{"formula": "Sn6GaInPt4Sr4", "sg": "P1, no. 1", "xc": "PET-MAD-S 1.6 (machine-learned potential)", "speed of sound (shear waves, polycrystal) [km/s]": 1.712, "Debye temperature (elastic) [K]": 195.4}
{"formula": "Cu4Ni2PtRh", "sg": "Fmm2, no. 42", "xc": "PET-OMat-S (machine-learned potential)", "speed of sound (shear waves, polycrystal) [km/s]": 2.382, "Debye temperature (elastic) [K]": 343.7}
{"formula": "Ga2Al3N3As2", "sg": "Imm2", "xc": "GGA-PBEsol", "speed of sound (shear waves, polycrystal) [km/s]": 3.613, "Debye temperature (elastic) [K]": 489.2}
{"formula": "PdNi3Ru4P4", "sg": "P-43m, no. 215", "xc": "HSE", "speed of sound (shear waves, polycrystal) [km/s]": 3.435, "Debye temperature (elastic) [K]": 487.8}
{"formula": "Ni5AuIn2", "sg": "I4/mmm", "case": "on the lattice of CoNi5In2", "xc": "r²SCAN", "speed of sound (shear waves, polycrystal) [km/s]": 2.658, "Debye temperature (elastic) [K]": 379.5}